Calculated properties

- TiPd3Pt4 intermetallic (I4/mmm): r²SCAN volume of the conventional unit cell 240.5 Å³, number of atoms in the cell 16
- cesium auride oxide (Cs3AuO) (P63/mmc): r²SCAN conventional cell volume (10 atoms) 380.0 Å³
- LaRh intermetallic (Pnma): r²SCAN volume of the unit cell (Z = 4) 189.1 Å³
- Pb8Y6OF32 (R-3): r²SCAN unit cell volume (hexagonal axes) 2064 Å³, number of formula units Z 3